DFT results

[r2SCAN+U shifted to the HSE06 gap] silver manganese oxide Ag₄Mn₃O₈ [R32, #155]: ordinary refractive index at 589 nm = 2.96, refractive index at 589 nm for light polarized along c = 2.95
[r2SCAN+rVV10 shifted to the HSE06 gap] C₁₀H₈FeN₄O₂ [P-1, #2]: n at 589 nm along the indicatrix axis 33° from the crystallographic c axis = 2.10, RI at 589 nm (vibration direction 28° from b) = 2.11, n at 589 nm along the indicatrix axis 59° from the crystallographic c axis = 2.41
[r2SCAN+rVV10 shifted to the HSE06 gap] C₁₆H₁₂N₆O₂ [P2₁/c, #14]: n at 589 nm along the indicatrix axis 32° from the crystallographic c axis = 1.77, b-axis refractive index at 589 nm = 1.83, refractive index at 589 nm in a direction 50° from the a axis = 1.93
[r2SCAN+rVV10 shifted to the HSE06 gap] calcium copper scandium telluride CaCuScTe₃ [Pnma, #62]: a-axis refractive index at 589 nm = 3.50, b-axis refractive index at 589 nm = 3.90, refractive index at 589 nm for light polarized along c = 4.23
[r2SCAN+rVV10 shifted to the HSE06 gap] C₁₈H₁₂BrNO₃ [P1, #1]: RI at 589 nm (vibration direction 41° from b) = 1.70, refractive index at 589 nm in a direction 58° from the a axis = 1.92, n at 589 nm along the indicatrix axis 48° from the crystallographic c axis = 1.96
[r2SCAN+rVV10 shifted to the HSE06 gap] C₁₂H₁₄B₂F₈N₂ [P2₁/c, #14]: n at 589 nm along the indicatrix axis 49° from the crystallographic c axis = 1.71, b-axis refractive index at 589 nm = 1.72, refractive index at 589 nm in a direction 36° from the a axis = 1.78
[r2SCAN shifted to the HSE06 gap] Ba₃Si₆O₁₂N₂ [P-3, #147]: ordinary refractive index at 589 nm = 1.71, refractive index at 589 nm for light polarized along c = 1.72
[r2SCAN shifted to the HSE06 gap] La₄FeOS₆ [P6₃mc, #186]: ordinary refractive index at 589 nm = 2.47, refractive index at 589 nm for light polarized along c = 2.63
[r2SCAN+U shifted to the HSE06 gap] Mn₂TeO₆ [Pbcm, #57]: a-axis refractive index at 589 nm = 3.27, b-axis refractive index at 589 nm = 3.31, refractive index at 589 nm for light polarized along c = 3.08
[r2SCAN shifted to the HSE06 gap] CsP₄N₇ [Pnma, #62]: a-axis refractive index at 589 nm = 2.01, b-axis refractive index at 589 nm = 2.04, refractive index at 589 nm for light polarized along c = 2.00
[r2SCAN+U shifted to the HSE06 gap] Mn₂CrTi₃(PO₄)₆ [R3, #146]: ordinary refractive index at 589 nm = 1.81, refractive index at 589 nm for light polarized along c = 1.64
[r2SCAN shifted to the HSE06 gap + SOC] PbZrSiO₅ [C2/c, #15]: refractive index at 589 nm in a direction 5° from the a axis = 2.05, refractive index at 589 nm nearly normal to the ab plane = 2.08, b-axis refractive index at 589 nm = 2.12
[r2SCAN shifted to the HSE06 gap] Tl₂TcClF₅ [I4mm, #107]: ordinary refractive index at 589 nm = 1.82, refractive index at 589 nm for light polarized along c = 1.85
[r2SCAN shifted to the HSE06 gap] barium calcium vanadium oxide BaCa₂V₂O₈ [R-3m, #166]: ordinary refractive index at 589 nm = 2.03, refractive index at 589 nm for light polarized along c = 2.06
[r2SCAN shifted to the HSE06 gap] pentalithium gallate (Li₅GaO₄) [Pmmn, #59]: a-axis refractive index at 589 nm = 1.67, b-axis refractive index at 589 nm = 1.69, refractive index at 589 nm for light polarized along c = 1.66
[r2SCAN shifted to the HSE06 gap] indium tantalum fluoride InTaF₆ [P1, #1]: n at 589 nm along the indicatrix axis 35° from the crystallographic c axis = 1.70, RI at 589 nm (vibration direction 34° from b) = 1.70, n at 589 nm along the indicatrix axis 59° from the crystallographic c axis = 1.73
[r2SCAN shifted to the HSE06 gap] indium aluminum nitride InAl₂N₃ [Cmc2₁, #36]: a-axis refractive index at 589 nm = 2.23, b-axis refractive index at 589 nm = 2.23, refractive index at 589 nm for light polarized along c = 2.26
[r2SCAN shifted to the HSE06 gap] Li2CuN [Pnma]: a-axis refractive index at 589 nm = 3.35, b-axis refractive index at 589 nm = 2.59, refractive index at 589 nm for light polarized along c = 2.88
[r2SCAN shifted to the HSE06 gap] silver lead copper oxide AgPbCuO₄ [Imma, #74]: a-axis refractive index at 589 nm = 3.77, b-axis refractive index at 589 nm = 3.01, refractive index at 589 nm for light polarized along c = 2.22
[r2SCAN+rVV10 shifted to the HSE06 gap] rubidium yttrium plutonium telluride Rb₃Y₂PuTe₆ [C2/m, #12]: refractive index at 589 nm nearly normal to the ab plane = 2.37, RI at 589 nm (vibration direction 32° from b) = 2.62, refractive index at 589 nm in a direction 32° from the a axis = 2.63
[r2SCAN+rVV10 shifted to the HSE06 gap] AgN₂Br [Amm2, #38]: a-axis refractive index at 589 nm = 1.61, b-axis refractive index at 589 nm = 1.87, refractive index at 589 nm for light polarized along c = 1.96
[r2SCAN+rVV10 shifted to the HSE06 gap] cesium neptunium tin sulfide Cs₂NpSnS₄ [P2/m, #10]: n at 589 nm along the indicatrix axis 31° from the crystallographic c axis = 2.45, b-axis refractive index at 589 nm = 2.64, refractive index at 589 nm in a direction 15° from the a axis = 2.75
[r2SCAN+rVV10 shifted to the HSE06 gap] Rb₃KAu₂Bi₂ intermetallic [Pm, #6]: refractive index at 589 nm in a direction 34° from the a axis = 3.17, b-axis refractive index at 589 nm = 4.64, n at 589 nm along the indicatrix axis 52° from the crystallographic c axis = 5.07
[r2SCAN+rVV10 shifted to the HSE06 gap] potassium lithium barium chloride KLiBaCl₄ [P2₁/m, #11]: b-axis refractive index at 589 nm = 1.69, index of refraction at 589 nm approximately perpendicular to the bc-plane = 1.69, n at 589 nm along the indicatrix axis 4° from the crystallographic c axis = 1.71
[r2SCAN+rVV10 shifted to the HSE06 gap] cesium copper telluride Cs₂Cu₂Te₃ [P-1, #2]: RI at 589 nm (vibration direction 53° from b) = 2.58, n at 589 nm along the indicatrix axis 51° from the crystallographic c axis = 2.79, RI at 589 nm (vibration direction 37° from b) = 4.20
[r2SCAN+rVV10 shifted to the HSE06 gap] C₁₃H₁₂O₅ [P2₁, #4]: b-axis refractive index at 589 nm = 1.72, refractive index along a* (λ = 589 nm) = 1.75, refractive index at 589 nm for light polarized along c = 1.77
[r2SCAN+rVV10 shifted to the HSE06 gap] C₄H₁₀N₄O₂ [P2₁/c, #14]: a-axis refractive index at 589 nm = 1.66, refractive index at 589 nm normal to the ab plane = 1.71, b-axis refractive index at 589 nm = 1.74
[r2SCAN shifted to the HSE06 gap] Ca₂YbSbO₆ [Pc, #7]: n at 589 nm along the indicatrix axis 15° from the crystallographic c axis = 1.77, b-axis refractive index at 589 nm = 1.80, refractive index at 589 nm in a direction 19° from the a axis = 1.80
[r2SCAN+rVV10 shifted to the HSE06 gap] potassium thallium indium bromide KTl₂InBr₄ [P2/m, #10]: refractive index at 589 nm in a direction 34° from the a axis = 2.28, b-axis refractive index at 589 nm = 2.28, n at 589 nm along the indicatrix axis 53° from the crystallographic c axis = 2.29
[r2SCAN+rVV10 shifted to the HSE06 gap] C₂₄H₃₀Dy₂O₁₈P₆ [P-1, #2]: n at 589 nm along the indicatrix axis 28° from the crystallographic c axis = 1.62, RI at 589 nm (vibration direction 54° from b) = 1.72, index of refraction at 589 nm along another principal axis inclined at 54° to b = 1.83
[r2SCAN shifted to the HSE06 gap + SOC] thallium indium iodide TlInI₂ [Amm2, #38]: a-axis refractive index at 589 nm = 3.60, b-axis refractive index at 589 nm = 3.26, refractive index at 589 nm for light polarized along c = 3.30
[r2SCAN+U shifted to the HSE06 gap] thallium calcium uranium chloride TlCaUCl₆ [P-31c, #163]: ordinary refractive index at 589 nm = 1.80, refractive index at 589 nm for light polarized along c = 1.77